Computed values

Li$_{2}$H$_{2}$SeS (Pmc2$_{1}$)
functional: r²SCAN
volume of the conventional unit cell: 204.7 Å³
number of atoms in the cell: 12
volume per atom: 17.06 Å³

spinel Rh$_{2}$CoO$_{4}$
functional: r2SCAN+U
volume of the conventional unit cell (56 atoms): 620.5 Å³
volume per atom: 11.08 Å³

InCs$_{2}$BrF$_{4}$ (P4/mmm)
functional: r2SCAN+rVV10
volume of the conventional unit cell (8 atoms): 188.5 Å³

Cd$_{2}$Sn$_{2}$SeTe$_{3}$ (R$\bar{3}$m)
functional: PBEsol
volume of the conventional unit cell (hexagonal axes): 665.2 Å³
number of formula units Z: 3